{"compound": "Ag3BiSe4", "space_group": "P-43m", "method": "HSE06", "lowest zone-center optical phonon frequency (negative if imaginary) [cm⁻¹]": 23.00}
{"compound": "LaIr2Sn2", "space_group": "P4/nmm", "method": "r²SCAN", "E_f [eV atom⁻¹]": -0.7}